Calculated properties

At the r²SCAN level, MoCu₃ (space group P4/mmm) shows a net magnetic moment of 0.00 μB per formula unit. According to r²SCAN, Mg₄Ag₃Tl (space group P4/mmm) has a net moment per formula unit of 0.00 μB.